Ta5Cr (P4/mmm) by DFT-PBEsol -> C33 295.6 GPa, C44 27.02 GPa, Poisson's ratio (Voigt–Reuss–Hill average) 0.403, longitudinal sound velocity v_l (polycrystalline) 4.118 km/s, speed of sound (shear waves, polycrystal) 1.657 km/s, θ_D from the mean sound velocity 219.1 K
Pt4Zn7Ga (P-1) by DFT-r2SCAN -> mean Bader basin volume V_Bader of Pt 20.1 Å3, mean Bader basin volume V_Bader of Zn 12.0 Å3, mean Bader basin volume V_Bader of Ga 13.8 Å3
TbSnGe (Cmcm) by DFT-r2SCAN -> R(450 nm) 47 %, R(550 nm) 50 %, R(633 nm) 55 %, R(650 nm) 55 %
La4Ni2Cu5 (P2/m) by DFT-r2SCAN -> (ρλ)_max (worst transport axis) 20.5 ×10⁻¹⁶ Ω m²
MgSc2HfN4 (P2/m), electrons by HSE06 + SOC -> S (600 K, doping 1e+18 cm⁻³) -477 μV/K, S (600 K, doping 1e+19 cm⁻³) -284 μV/K, S (600 K, doping 1e+20 cm⁻³) -117 μV/K
CdBeS2 (Pna21), antisite S on the Cd sublattice (SCd), at the defect's most favorable μ limit by r2SCAN with HSE06 band edges -> midgap formation energy 2.08 eV
BaCoOS (Cmcm) by DFT-r2SCAN -> 5p orbital population per Ba atom (occupied states) 5.9, barycentre of the filled part of the Ba 5p band referenced to the valence band edge E_v -12.64 eV, 3d orbital population per Co atom (occupied states) 7.4, barycentre of the filled part of the Co 3d band referenced to the valence band edge E_v -2.47 eV, 2p orbital population per O atom (occupied states) 5.2, barycentre of the filled part of the O 2p band referenced to the valence band edge E_v -3.71 eV
AlSbSiSe (P3m1) by r2SCAN+D3(BJ) -> volumetric mass density 3.937 g/cm^3, mean NN distance 2.465 Å, lattice parameter a 3.894 Å, mean distance between the antimony site and the 3 closest atoms 2.571 Å
WMo2STe3Se2 (Cm), (001)-plane biaxial strain: +1.5% by r2SCAN+rVV10 -> E(ε) − E(0) 5.899 meV per atom, mean in-plane normal stress in the tension-positive convention 2.663 GPa
monolayer molybdenum diselenide/cadmium(0001) by r2SCAN+rVV10 -> unrelaxed work of separation W_sep 0.458 J/m^2, interfacial spacing 3.242 Å, contact work function 3.849 eV, vacuum level (VL) shift due to the added sheet 0.348 eV
EuLuCuS3 (Cmcm), 151Eu Mössbauer spectrum by DFT-r2SCAN -> Eu isomer shift δ (vs. EuF3) -12.9 mm/s, electric quadrupole interaction parameter eQV_zz for europium 6.23 mm/s, electric field gradient V_zz at Eu 4.96 ×10²¹ V/m², asymmetry parameter η of the Eu EFG tensor 0.97
Ca6RhAg2 (P-62m) by DFT-r2SCAN -> a-axis resistivity at 300 K 26 micro-ohm cm, ρ_c(300 K) 24 micro-ohm cm